Crystal	Symmetry	Case	Theory	Remark	Result
Sc5MgAl3	P63/mcm	-	r²SCAN	-	unsigned quadrupole coupling constant (QCC) of Al 4.22 MHz; frequency of the uppermost Al NQR line 1.25 MHz
C12H32CuLi2O18	P1	-	r2SCAN+rVV10	-	occupation n_2p per O atom 4.8; centre of gravity of the occupied O 2p states with respect to the top of the valence band -4.80 eV
La4PdAu3	Pmm2	(011) surface, ending in Au over Au and La	r²SCAN	-	work function 3.72 eV
Ti3MoAl2	P-3m1	-	EAM (force field)	-	volume per atom 17.7 Å³/atom
MgIrO4	P21/c	-	r²SCAN	-	maximum magnetic moment on an individual atom 0.76 μ_B; saturation magnetization 0.00 T; absolute spin polarisation at the Fermi level 0.00 %; energy of the lowest non-ferromagnetic order relative to the ferromagnetic state -73 meV per magnetic atom
MgTiN2	R-3m	-	r²SCAN	-	density 4.26 g cm⁻³; formation energy with respect to competing phases -119 meV atom⁻¹; cohesive energy 5.56 eV/atom
Np2H2BrCl3	Pm	-	r2SCAN+rVV10	-	hole mass mh along the layers 8.7 m_e; valence-band density-of-states effective mass 12 m_e; 300 K effective density of valence-band states NV 1.1e+21 per cm³; energy separation to the next valence band of the same spin 0.01 eV; energy distance to the opposite-spin VBM 0.00 eV
Hf2FeIr2CuGa2	P-4m2	-	r²SCAN	-	worst-axis ρ0λ 17.1 ×10⁻¹⁶ Ω m²
W3Mo5	P-4m2	-	HISS	doubtful: the average over energy may be far from the value at the Fermi level itself, and can even change the other way	density of states N(E) averaged over approximately EF ± 0.2 eV 0.319 states/eV per atom
Ca5Ga6O14	Cmc21	-	r²SCAN	-	magnetic moment per atom 0.00 μB/atom
4H-carborundum	-	interstitial fluorine paired with silicon-site germanium (F_i–Ge_Si)	HSE06	shallow levels aren't counted	highest stable charge state 1 e; lowest stable q -1 e
LiTi3S6	P-3m1	-	r2SCAN+rVV10	-	mean Li on-site force constant 34 N/m; mean Ti on-site force constant 137 N/m; mean S on-site force constant 136 N/m
B4PAsSb2	Amm2	at 1 GPa	HSE06	-	calculated energy gap 1.28 eV
HfZrPt2Ga4	Amm2	-	SCAN	-	density of states N(E) averaged over approximately EF ± 0.4 eV 0.360 states/eV per atom
Ag5CrF8	Pnnm	-	HSE06	-	calculated minimum vertical gap between the valence and conduction bands 2.40 eV
AgBiSCl2	Cmcm	F on S's site	r2SCAN with HSE06 band edges	-	ZPL position for hole capture by a center of charge 0 1.55 eV; relaxation energy E_rel (hole capture, initial charge 0) 1.00 eV; ⟨ħω⟩ (h⁺ capture, initial q = 0) 14 meV; Huang–Rhys factor S (lower bound, hole capture, q = 0) 69.4; classical energy barrier for hole capture by multiphonon emission at charge 0 0.08 eV; emission peak energy for radiative hole capture in charge state 0 0.56 eV
Cu3AsSe2S2	Fmm2	-	r²SCAN	-	single-crystal elastic constant C11 117 GPa; single-crystal elastic constant C12 37.6 GPa; single-crystal elastic constant C13 59.6 GPa; single-crystal elastic constant C22 130 GPa; single-crystal elastic constant C23 62.5 GPa; single-crystal elastic constant C33 99.0 GPa
sodium yttrium sulfide (NaYS2)	R-3m	at 300 K	r²SCAN	-	intragranular κ_lat along the a axis (grain size 100 nm) 4.7 W/(m K); b-axis lattice thermal conductivity of a single 100 nm grain 4.7 W/(m K); intragrain lattice thermal conductivity along c for a grain size of 100 nm 1.5 W/(m K)
dicalcium plumbide (Ca2Pb)	Pnma	lead monovacancy (V_Pb), in the growth that favours it most	r2SCAN with HSE06 band edges	-	midgap formation energy 0.76 eV
CeY2Pb7	Cmmm	-	r²SCAN	-	plasma frequency ωp 4.02 eV; √⟨v_F²⟩ 5.91 ×10⁵ m/s; ρ·λ 19.9 ×10⁻¹⁶ Ω m²; minimum plasma frequency 3.23 eV; ωp,max 4.67 eV; resistivity–mean free path product along the best axis 15.8 ×10⁻¹⁶ Ω m²
V4MoAl	P4/mmm	-	HSE06	-	volume per atom 13.7 Å³/atom
Cu3NbTe2Se2	Cmm2	-	r2SCAN+rVV10	-	shear modulus G 26.0 GPa; elastic modulus 64.1 GPa; negative ratio of transverse to axial strain 0.24; density 6.05 g cm⁻³; hydrostatic bulk modulus 40.1 GPa; universal anisotropy factor AU 0.10
MgCdSe2	Amm2	+0.5% biaxial strain in the (100) plane	HSE06	-	calculated energy gap 2.33 eV
Mn2VF8	I-42m	-	HSE06	-	calculated minimum vertical gap between the valence and conduction bands 2.05 eV